Computed values

half-Heusler HfPtGe [F-43m]; SCAN; volume of the unit cell 224.2 Å³; number of formula units Z 4